Simulation summary

r²SCAN+rVV10 gives Th$_2$SiO$_6$ (C2, no. 5) a density of 8.09 g/cm³, an energy above competing phases of 111 meV/atom and a cohesive energy of 7.62 eV/atom.